Calculated properties

Calculations on the barium iron molybdenum oxide Ba2FeMoO6 (No. 123) with r2SCAN meta-GGA (remark: the magnetic order is undecided) yield a net magnetic moment of 4.0 μB/formula unit.
With r2SCAN+rVV10, we obtain for the palladium tin telluride PdSnTe (No. 29) a net magnetic moment of 0.00 μB/formula unit.
Calculations on the potassium lead manganese chloride KPbMnCl6 (No. 15) with r2SCAN+U+rVV10 yield a net magnetic moment of 4.00 μB/formula unit.
Calculations on cubic CdF2 with r2SCAN meta-GGA yield a net magnetic moment of 0.00 μB/formula unit.
Calculations on intermetallic Mn2PtIn3 (No. 123) with PBEsol+SOC (remark: another spin order may be lower) yield a net magnetic moment of 6.54 μB/formula unit.
With r2SCAN+rVV10, we obtain for intermetallic PdCu2Be6 (No. 166) a net magnetic moment of 0.00 μB/formula unit.
Calculations on GeSiTe3 (No. 15) with r2SCAN+rVV10 yield a net magnetic moment of 0.00 μB/formula unit.
Calculations on intermetallic Er2Mg3Ru (No. 123) with r2SCAN+rVV10 (remark: 4f moments left out) yield a net magnetic moment of 0.00 μB/formula unit.
With DFT (PBEsol), we obtain for intermetallic Fe5Cu3 (No. 166) (remark: doubtful; another spin order may be lower) a net magnetic moment of 11.80 μB/formula unit.
Calculations on Ti8GeSi7 (No. 2) with OFR2 yield a net magnetic moment of 0.00 μB/formula unit.
With r2SCAN meta-GGA, we obtain for BaCa4Si2N6 (C2/c) a net magnetic moment of 0.00 μB/formula unit.
With r2SCAN meta-GGA, we obtain for Cd5Zn7Se8S4 (No. 1) a net magnetic moment of 0.00 μB/formula unit.
With r2SCAN+rVV10, we obtain for Sr2CaBr6 (R-3) a net magnetic moment of 0.00 μB/formula unit.
Calculations on IrC3O3Cl (No. 28) with rev-vdW-DF2 yield a net magnetic moment of 0.00 μB/formula unit.
With r2SCAN meta-GGA, we obtain for spinel CaY2S4 a net magnetic moment of 0.00 μB/formula unit.
Calculations on Tl2Ca3(CN2)4 (No. 12) with r2SCAN+rVV10 yield a net magnetic moment of 0.00 μB/formula unit.
Calculations on the barium strontium nickel fluoride Ba3SrNi4F16 (No. 8) with r2SCAN meta-GGA yield a net magnetic moment of 0.00 μB/formula unit.
Calculations on Fe3CoNi2 (P4/mmm) with rVV10 (remark: another spin order may be lower) yield a net magnetic moment of 9.93 μB/formula unit.
Calculations on BaAg2O4 (I41/a) with r2SCAN meta-GGA yield a net magnetic moment of 0.00 μB/formula unit.
With r2SCAN meta-GGA, we obtain for BaSi2O2N2 (Cmc21) a net magnetic moment of 0.00 μB/formula unit.
With r2SCAN meta-GGA, we obtain for Heusler TiCo2Al (Fm-3m) a net magnetic moment of 1.0 μB/formula unit.
Calculations on LaRu2B2 (Fddd) with revTPSS yield a net magnetic moment of 0.00 μB/formula unit.
With r2SCAN+U, we obtain for Ba2PuO2(PO4)2 (No. 12) a net magnetic moment of 2.00 μB/formula unit.
Calculations on FeBAs2O6 (C2/c) with r2SCAN+U+rVV10 yield a net magnetic moment of 0.00 μB/formula unit.
With r2SCAN meta-GGA, we obtain for the actinium iron cobalt silicide AcFeCoSi2 (No. 119) a net magnetic moment of 0.00 μB/formula unit.
Calculations on rutile MoO2 (No. 136) with PBEsol+U+SOC yield a net magnetic moment of 1.99 μB/formula unit.
With r2SCAN meta-GGA, we obtain for the terbium palladium phosphide TbPd2P2 (No. 164) (remark: 4f moments left out) a net magnetic moment of 0.00 μB/formula unit.
With LAK, we obtain for the titanium niobium oxide TiNbO4 (No. 44) (remark: another spin order may be lower) a net magnetic moment of 0.99 μB/formula unit.
With r2SCAN meta-GGA, we obtain for the calcium europium tantalum oxide Ca2EuTaO6 (No. 7) a net magnetic moment of 6.0 μB/formula unit.
Calculations on the barium yttrium manganese oxide Ba2YMn3O8 (No. 123) with PBE+U (remark: other calculations of this phase find no net moment) yield a net magnetic moment of 12.00 μB/formula unit.
Calculations on V5Hg3B (P63/mcm) with DFT (PBE) yield a net magnetic moment of 0.00 μB/formula unit.
Calculations on Ba3SrAl2Os2O12 (Pn-3m) with r2SCAN meta-GGA yield a net magnetic moment of 0.00 μB/formula unit.